With GGA-PBEsol, we obtain for Zn2Ga3AlO8 [R-3m] a softest optical mode frequency at q = 0 (negative if unstable) of 127.6 cm^-1, an orientationally averaged electronic relative permittivity εr,∞ of 4.046, a directionally averaged long-wavelength refractive index of 2.011 and a linear birefringence (e-ray index minus o-ray index) of -0.021.
With PET-MAD-S 1.6 (machine-learned potential), we obtain for tetragonal NbWRhAl [P4mm, #99] a softest optical mode frequency at q = 0 (negative if unstable) of 118.8 cm^-1.
With GGA-PBEsol, we obtain for orthorhombic ScZr4Sn [Cmmm, #65] a softest optical mode frequency at q = 0 (negative if unstable) of 101.8 cm^-1.
Calculations on orthorhombic Ca2AgMg [Amm2, #38] with r²SCAN yield a softest optical mode frequency at q = 0 (negative if unstable) of 84.37 cm^-1.
With GGA-PBEsol, we obtain for Al5PSb4 [R3m] (at 4.5 GPa) a softest optical mode frequency at q = 0 (negative if unstable) of 33.01 cm^-1, a mean κ_lat (T = 300 K) of 14.58 W m-1 K-1, a lattice thermal conductivity perpendicular to the c axis at 300 K of 16.69 W m-1 K-1 and an average lattice thermal conductivity of the isotopically pure crystal at 300 K of 14.73 W m-1 K-1.
Calculations on cubic AuPbBi [F-43m, #216] with PBEsol+SOC yield a softest optical mode frequency at q = 0 (negative if unstable) of 70.05 cm^-1.
With r²SCAN, we obtain for LiNaAl2S4 [I-4] (on the lattice of LiAgAl2S4) a softest optical mode frequency at q = 0 (negative if unstable) of 103.7 cm^-1, an orientationally averaged electronic relative permittivity εr,∞ of 3.868, a directionally averaged long-wavelength refractive index of 1.967 and a linear birefringence (e-ray index minus o-ray index) of 0.043.
With r²SCAN, we obtain for trigonal BaNiZnBr6 [P312, #149] a softest optical mode frequency at q = 0 (negative if unstable) of 42.57 cm^-1.
With SevenNet-0 (machine-learned potential), we obtain for tetragonal ordered Mg0.5Cd0.25Hg0.25Se [I-4, #82] a softest optical mode frequency at q = 0 (negative if unstable) of 39.17 cm^-1.
With GGA-PBEsol, we obtain for Mg2Cd3S4Se [Imm2] (+1.5% biaxial strain in the (001) plane, other dimensions held) a softest optical mode frequency at q = 0 (negative if unstable) of 40.56 cm^-1, an orientationally averaged electronic relative permittivity εr,∞ of 5.510 and a directionally averaged long-wavelength refractive index of 2.347.
With PET-MAD-S 1.6 (machine-learned potential), we obtain for Zr3GaC [Pm-3m] a softest optical mode frequency at q = 0 (negative if unstable) of 107.2 cm^-1.
With GGA-PBEsol, we obtain for monoclinic NaHSe [P21/m, #11] a softest optical mode frequency at q = 0 (negative if unstable) of 47.45 cm^-1, an orientationally averaged electronic relative permittivity εr,∞ of 4.109 and a directionally averaged long-wavelength refractive index of 2.027.
With MACE-MPA-0 (machine-learned potential), we obtain for Ni4Cu3 [I4/mmm] a softest optical mode frequency at q = 0 (negative if unstable) of 80.67 cm^-1.
With GFN1-xTB (tight binding), we obtain for hexagonal diamond Si (+1% uniaxial strain along [0001], other dimensions held) a softest optical mode frequency at q = 0 (negative if unstable) of 93.15 cm^-1.
Calculations on tetragonal SrMgZnIn2 [I-4m2, #119] with MACE-MPA-0 (machine-learned potential) yield a softest optical mode frequency at q = 0 (negative if unstable) of 46.83 cm^-1.
With BLYP, we obtain for cubic ordered Mg0.75Zn0.25Te [P-43m, #215] a softest optical mode frequency at q = 0 (negative if unstable) of 59.47 cm^-1.
Calculations on NaZnSH [R-3m] with r²SCAN yield a softest optical mode frequency at q = 0 (negative if unstable) of 62.58 cm^-1, an orientationally averaged electronic relative permittivity εr,∞ of 4.117, a directionally averaged long-wavelength refractive index of 2.029 and a linear birefringence (e-ray index minus o-ray index) of -0.181.
With r²SCAN+D3(BJ), we obtain for PSF3 [Pmn21] a softest optical mode frequency at q = 0 (negative if unstable) of 45.10 cm^-1.
Calculations on triclinic NS2O [P-1, #2] (at 4 GPa) with PET-OMAD-S+D3(BJ) (machine-learned potential) yield a softest optical mode frequency at q = 0 (negative if unstable) of 52.24 cm^-1.
With PET-OMat-S (machine-learned potential), we obtain for rhombohedral CdMn2SnO6 [R3, #146] (on the lattice of ZnMn2SnO6) a softest optical mode frequency at q = 0 (negative if unstable) of 118.4 cm^-1.
With HSE, we obtain for rhombohedral ordered Cd0.4Mg0.6S0.4Te0.6 [R3m, #160] (+1% biaxial strain in the (0001) plane) a softest optical mode frequency at q = 0 (negative if unstable) of 25.41 cm^-1.
Calculations on cubic ZnRh2In [Fm-3m, #225] with MACE-MPA-0 (machine-learned potential) yield a softest optical mode frequency at q = 0 (negative if unstable) of 148.2 cm^-1.
Calculations on tetragonal CdTl2SiSe4 [I-42m, #121] with SOGGA11 (remark: doubtful: it relaxed to a cell whose proportions differ from the given one's by over 8%) yield a softest optical mode frequency at q = 0 (negative if unstable) of -72.82 cm^-1, an orientationally averaged electronic relative permittivity εr,∞ of 5.293 and a directionally averaged long-wavelength refractive index of 2.301.
Calculations on tetragonal Hf4CoAl [I422, #97] with r²SCAN yield a softest optical mode frequency at q = 0 (negative if unstable) of -51.80 cm^-1.